DFT results

GFN1-xTB (tight binding) predicts that Ga2PAs in P3m1 has a cell volume of 92.69 Å³, a number of formula units Z of 1 and a volume per atom of 23.17 Å³.
DFT-LDA gives Mo2SSe2Te in P3m1 a cell volume of 118.9 Å³ and a number of formula units Z of 1.
DFT (PBE) predicts that CsO in P63/mmc has a unit cell volume of 214.4 Å³ and a number of atoms in the cell of 8.
r2SCAN meta-GGA gives In4Ni3 in C2/m a unit cell volume of 250.3 Å³ and a number of formula units Z of 2.